compound  symmetry  case  method  remark  result
C24H22N2O4  P-1, no. 2  -  rVV10  -  reciprocal of the direction-averaged inverse hole effective mass 3.168 m₀
scandium calcium tin oxide (Sc2CaSnO6)  R3, no. 146  -  WC  -  reciprocal of the direction-averaged inverse hole effective mass 2.655 m₀
InGa3Al4P8  R3m  -  r2SCAN  -  reciprocal of the direction-averaged inverse hole effective mass 0.404 m₀; Voigt–Reuss–Hill shear modulus 50.48 GPa; E_VRH 126.6 GPa; C11 162.0 GPa; C12 51.98 GPa
KCsP2O4  C2, no. 5  -  TASK  doubtful  reciprocal of the direction-averaged inverse hole effective mass 3.628 m₀
SiSn  I-4, no. 82  +1.6% (001) biaxial strain, out-of-plane dimension fixed  r2SCAN  -  reciprocal of the direction-averaged inverse hole effective mass 0.105 m₀; strain energy Es 6.104 meV/atom; mean in-plane stress (negative in compression) 2.209 GPa
CsFr3Br4F4  Amm2, no. 38  -  r2SCAN  doubtful  reciprocal of the direction-averaged inverse hole effective mass 3.269 m₀
GaVO4 (gallium orthovanadate)  Cmcm, no. 63  -  PBEsol  -  reciprocal of the direction-averaged inverse hole effective mass 1.758 m₀
lanthanum scandium aluminum oxide (LaScAl2O6)  Imm2, no. 44  (001) plane strained biaxially by +0.8%  r2SCAN  -  reciprocal of the direction-averaged inverse hole effective mass 1.174 m₀; strain energy Es 1.420 meV/atom; mean in-plane stress (negative in compression) 3.075 GPa
TlAgNaPO4  I-4, no. 82  -  PBEsol  -  reciprocal of the direction-averaged inverse hole effective mass 2.042 m₀
Ruddlesden-Popper dibarium stannate  -  -  PBEsol  -  reciprocal of the direction-averaged inverse hole effective mass 1.699 m₀
Cs2SiH6  Fm-3m, no. 225  +2% uniaxial deformation along [001], cell otherwise fixed  MS2  doubtful  reciprocal of the direction-averaged inverse hole effective mass 2.134 m₀
Ge4SnO5  I4, no. 79  -  r2SCAN  doubtful  reciprocal of the direction-averaged inverse hole effective mass 1.518 m₀
C26H12S8  P-1, no. 2  -  LDA  doubtful  reciprocal of the direction-averaged inverse hole effective mass 1.095 m₀
SnGe7Si4  P1, no. 1  -  r2SCAN  -  reciprocal of the direction-averaged inverse hole effective mass 0.115 m₀; ω_max(Γ) of the simulation cell 465.5 cm^-1; ΔH_mix relative to Ge2Si (Imma) and Sn2Si (Imma) 12.34 meV/atom
Li4KNBr2  R-3m, no. 166  -  r2SCAN+D4  -  reciprocal of the direction-averaged inverse hole effective mass 1.122 m₀
C6H8As2  P21/c, no. 14  pressurized to 8 GPa  r2SCAN  -  reciprocal of the direction-averaged inverse hole effective mass 0.318 m₀
MgIn2SnAs4  Aem2  -  r2SCAN  -  reciprocal of the direction-averaged inverse hole effective mass 0.096 m₀; total-energy difference E − E(ordered I-42m) 9.781 meV/atom
Na2TeO4 (disodium tellurate)  I-42m, no. 121  -  PBEsol  doubtful  reciprocal of the direction-averaged inverse hole effective mass 8.098 m₀
silver lithium zirconium oxide (Ag2Li2ZrO4)  C2/m, no. 12  -  PBEsol  -  reciprocal of the direction-averaged inverse hole effective mass 1.173 m₀; ω_max(Γ) of the simulation cell 588.3 cm^-1
GeInSbSe  P3m1  -  r2SCAN+D3(BJ)  -  reciprocal of the direction-averaged inverse hole effective mass 0.204 m₀
NbNa3S2Se2  Cmm2, no. 35  -  PBEsol  doubtful  reciprocal of the direction-averaged inverse hole effective mass 4.325 m₀
Fr9SbP2  Immm, no. 71  -  r2SCAN  doubtful  reciprocal of the direction-averaged inverse hole effective mass 0.982 m₀
hafnium titanium nickel silicide (HfTiNi2Si2)  R3m, no. 160  (0001) plane strained biaxially by -0.5%  TM  -  reciprocal of the direction-averaged inverse hole effective mass 0.893 m₀; strain energy Es 1.057 meV/atom; mean in-plane stress (negative in compression) -1.732 GPa
Fr2NaGaCl6  Fm-3m  -  r2SCAN  doubtful  reciprocal of the direction-averaged inverse hole effective mass 1.944 m₀
Re2STe3  P-1, no. 2  nanosheet, 2-layer  rVV10  -  reciprocal of the direction-averaged inverse hole effective mass 1.702 m₀
demicheleite-(Br) (bismuth sulfide bromide)  Pnma, no. 62  -  LDA  -  reciprocal of the direction-averaged inverse hole effective mass 0.673 m₀
Cu8SF6  R-3  -  LDA+U  doubtful: the gap is so narrow that the bands may be inverted  reciprocal of the direction-averaged inverse hole effective mass 1.604 m₀
C4H10S  P1, no. 1  -  HSE06+D3(BJ)  doubtful  reciprocal of the direction-averaged inverse hole effective mass 4.493 m₀
In2P2S2Te3Se3  P1  -  r2SCAN  -  reciprocal of the direction-averaged inverse hole effective mass 0.683 m₀; ω_max(Γ) of the simulation cell 527.0 cm^-1; ΔH_mix relative to InPSSe3 (P1) and InPSTe3 (P1) 8.513 meV/atom
yttrium gallium telluride (YGaTe2)  Amm2, no. 38  -  PBEsol  doubtful: the gap is so narrow that the bands may be inverted  reciprocal of the direction-averaged inverse hole effective mass 0.226 m₀
Ga4TeSe3  Cm  -  rev-vdW-DF2  -  reciprocal of the direction-averaged inverse hole effective mass 0.182 m₀
Y2H2TeSe3  Pm, no. 6  -  GLLB-SC  -  reciprocal of the direction-averaged inverse hole effective mass 0.493 m₀